Calculated properties

cubic Fe [Fm$\bar{3}$m, cubic]
functional: EAM (force field)
volume of the unit cell: 48.98 Å³
number of atoms in the cell: 4
volume per atom: 12.24 Å³

cubic Cd$_{4}$AlPTe$_{4}$ [F$\bar{4}$3m, cubic]
functional: r2SCAN+rVV10
unit cell volume: 1604 Å³
number of atoms in the cell: 40

hexagonal Li$_{2}$PbSnO$_{4}$ [P$\bar{6}$m2, hexagonal]
functional: MACE-MPA-0 (machine-learned potential)
unit cell volume (Z = 1): 116.5 Å³

tetragonal Nb$_{2}$S [P4/nmm, tetragonal]
functional: r2SCAN+rVV10
cell volume V (Z = 2): 103.0 Å³

monoclinic FePd$_{6}$Cu$_{3}$ [P2$_{1}$/m, monoclinic]
functional: DFT (r2SCAN)
unit cell volume: 275.8 Å³
number of atoms in the cell: 20

hexagonal CoGe$_{2}$Al$_{6}$ [P$\bar{6}$2m, hexagonal]
functional: DFT (r2SCAN)
unit cell volume: 141.8 Å³
number of atoms in the cell: 9

rhombohedral AlB$_{3}$Sb$_{4}$ [R3m, rhombohedral]
functional: SCAN+rVV10
cell volume (hexagonal axes): 494.2 Å³
number of atoms in the cell: 24
volume per atom: 20.59 Å³

monoclinic TaNb$_{3}$P$_{4}$ [C2/m, monoclinic]
functional: DFT (r2SCAN)
volume of the conventional unit cell: 261.1 Å³
number of formula units Z: 2

tetragonal Au$_{2}$InSb [P4/mmm, tetragonal]
functional: PET-OMat-S (machine-learned potential)
remark: doubtful: it relaxed to a cell whose proportions differ from the given one's by over 8%
cell volume (4 atoms): 88.08 Å³
volume per atom: 22.02 Å³

cubic K$_{2}$HfTeO$_{6}$ [Fm$\bar{3}$m, cubic]
functional: r2SCAN+rVV10
volume of the conventional unit cell: 509.6 Å³
number of atoms in the cell: 40

hexagonal SrCu$_{2}$Al [P6$_{3}$/mmc, hexagonal]
functional: PET-OMat-S (machine-learned potential)
unit cell volume: 171.7 Å³
number of formula units Z: 2

hexagonal AgCl [P6$_{3}$/mmc, hexagonal]
functional: r2SCAN+rVV10
cell volume V (4 atoms): 98.84 Å³
volume per atom: 24.71 Å³

Co2S3 [R-3c]
functional: DFT (PBEsol)
unit cell volume (hexagonal axes, Z = 6): 404.6 Å³

tetragonal Ga$_{4}$SiO$_{4}$ [I$\bar{4}$, tetragonal]
functional: SCAN+rVV10
cell volume (Z = 2): 277.2 Å³

hexagonal Sc$_{4}$GaAlN$_{2}$ [P$\bar{6}$m2, hexagonal]
functional: DFT (r2SCAN)
unit cell volume: 127.5 Å³
number of formula units Z: 1

orthorhombic RbAc$_{2}$CuTeSe$_{3}$ [Cmcm, orthorhombic]
functional: DFT (r2SCAN)
unit-cell volume: 1083 Å³
number of formula units Z: 4